First-principles data

PBEsol+DMFT gives tetragonal PtRh2Sc3 in P4/mmm an electronic heat capacity coefficient γ of 8.496 mJ/(mol K²).
r2SCAN predicts that orthorhombic AlRu3Mn2 in Cmmm has an energy above hull of 23 meV/atom, a cohesive energy of 5.17 eV/atom, a states at Fermi level of 0.64 per eV per atom, an unenhanced Sommerfeld coefficient of 9.06 mJ/(mol K²) and a density of 9.15 g/cm³.
r2SCAN predicts that monoclinic Zr3Hf2ScN6 in C2/m has an energy above hull of 23 meV/atom, a cohesive energy of 7.20 eV/atom, a states at Fermi level of 0.27 per eV per atom, an unenhanced Sommerfeld coefficient of 7.7 mJ/(mol K²), a density of 8.93 g/cm³ and a formation energy with spin-orbit coupling of -1.990 eV/atom.
r2SCAN predicts that MnGaAl3 in Imma has an energy above hull of 99 meV/atom, a cohesive energy of 3.45 eV/atom, a states at Fermi level of 0.30 per eV per atom, an unenhanced Sommerfeld coefficient of 3.55 mJ/(mol K²) and a density of 4.33 g/cm³.
PBEsol+DMFT predicts that Nb4Co3Rh in Fmm2 has an electronic heat capacity coefficient γ of 26.224 mJ/(mol K²).
PET-OMAD-S (machine-learned potential) predicts that Be2SbN3 in Cmc21 has a lowest optical phonon at the zone centre (negative if imaginary) of 149.0 cm⁻¹, a mean linear thermal expansion coefficient at 300 K of 3.712 10⁻⁶/K, a mean Grüneisen parameter at 300 K of 0.716, a heat capacity at constant pressure at 300 K of 91.98 J/(mol K) and an entropy at 298.15 K of 68.16 J/(mol K).
r2SCAN gives hexagonal RuMg4Y9 in P6_3/mmc an energy above hull of 0.0 meV/atom, a cohesive energy of 3.76 eV/atom, a states at Fermi level of 0.85 per eV per atom, an unenhanced Sommerfeld coefficient of 28.1 mJ/(mol K²) and a density of 4.15 g/cm³.
r2SCAN+rVV10 gives amorphous Sb39Ge21Se40 (remark: a learned potential made the glass) a vibrational entropy at 300 K of 5.21 k_B per atom and a zero-point energy of 23.3 meV/atom.
r2SCAN gives Ba2PdCu2 in C2/m an energy above hull of 64 meV/atom, a cohesive energy of 3.40 eV/atom, a states at Fermi level of 0.49 per eV per atom, an unenhanced Sommerfeld coefficient of 5.75 mJ/(mol K²) and a density of 6.08 g/cm³.
r2SCAN+U predicts that monoclinic NbNiO4 in C2/m has an energy above hull of 105 meV/atom, a states at Fermi level of 0.22 per eV per atom, an unenhanced Sommerfeld coefficient of 3.06 mJ/(mol K²) and a density of 4.90 g/cm³.
r2SCAN gives hexagonal GaSc2 in P6_3/mmc an energy above hull of 0.0 meV/atom, a cohesive energy of 4.17 eV/atom, a states at Fermi level of 0.80 per eV per atom, an unenhanced Sommerfeld coefficient of 5.70 mJ/(mol K²) and a density of 4.34 g/cm³.
PBEsol+DMFT gives tetragonal NiCoP in P4/nmm (biaxial ε_∥ = +1.5%, (100) plane) an electronic heat capacity coefficient γ of 1.494 mJ/(mol K²).